First-principles data

When TiNbO4 [P-42_1m, no. 113] is calculated with HSE06 (remark: another spin order may be lower), the magnetic moment is 1.00 μB per formula unit.

We ran r2SCAN on Ni2CoCuIn2 [P3m1, no. 156] (remark: another spin order may be lower) and found that its total magnetization is 1.63 μB per formula unit.

We ran r2SCAN on EuCdSbH [P4/nmm] (remark: the magnetic order is undecided) and found that its magnetic moment is 7.0 μB per formula unit.

We ran r2SCAN on Na3CrNp2S6 [C2/m, no. 12] and found that its net magnetic moment is 11.00 μB/formula unit.

We ran r2SCAN on Mg3Sc4O8 [R-3m, no. 166] (remark: the magnetic order is undecided) and found that its total magnetic moment per formula unit is 0.00 μB.

We ran HSE06 on TlCdCrCl6 [P312] (remark: another spin order may be lower) and found that its net moment is 3.00 μB/formula unit.

We ran r2SCAN on K3CuCoO4 [P-1, no. 2] and found that its total magnetic moment is 0.00 μB/formula unit.

When VCl3 [C2/m, no. 12] is calculated with rVV10 (remark: another spin order may be lower), the magnetic moment is 2.0 μB per formula unit.

When Sr24SnGe7O40 [Imm2] is calculated with r2SCANh, the net moment per formula unit is 0.00 μB.

We ran LDA on Hf2MnRu [Fm-3m] and found that its magnetic moment per formula unit is 0.24 μB.

We ran r2SCAN+D3(BJ) on NpSeO5 [P2_1/m, no. 11] (remark: other calculations of this phase find no net moment) and found that its magnetic moment is 1.00 μB/formula unit.

We ran r2SCAN on SrFe2O4 [P2_1/m, no. 11] and found that its total spin moment per formula unit is 0.00 μB.